Simulation summary

According to DFT-HSE06, ZrCuSiAs-type LaZnAsO (P4/nmm, No. 129) has a net magnetic moment of 0.00 μB per formula unit.

At the DFT-r2SCAN level, VMnCoGe (F-43m, No. 216) shows a magnetic moment per formula unit of 0.00 μB.

At the DFT-r2SCAN level, FeAl2Cd4 (C2/m, No. 12) (remark: another spin order may be lower) shows a total spin moment of 1.85 μB/formula unit.

At the DFT-r2SCAN level, Rh8ZnGeSi2 (Pm, No. 6) shows a total spin moment per formula unit of 0.00 μB.

At the PBE+U level, MnFeGe2O6 (C2/c, No. 15) shows a total magnetization per formula unit of 0.00 μ_B.

At the DFT-r2SCAN level, KIn6SbAs4Te2 (P-4m2, No. 115) shows a magnetic moment per formula unit of 0.00 μB.

At the DFT-r2SCAN level, La2MgSn2 (P4/mbm, No. 127) shows a magnetic moment per formula unit of 0.00 μB.

According to r2SCAN+U, K6Cu5O6 (Cmmm, No. 65) (remark: the magnetic order is undecided) has a total magnetic moment per formula unit of 1.00 μB.

At the DFT-r2SCAN level, SrRh2Pt3Si3 (Cmcm, No. 63) shows a net magnetic moment of 0.00 μB per formula unit.

According to r2SCAN+D4, (PCl4)(Cl2)(BrCl2) (P1, No. 1) has a net moment of 0.00 μB/formula unit.

According to HSE06+D3, BaTeO3 (P21/m, No. 11) has a magnetic moment per formula unit of 0.00 μB.

According to DFT-PBE, NbMnP (Pnma, No. 62) (remark: other calculations of this phase find no net moment) has a net magnetic moment of 1.06 μB/formula unit.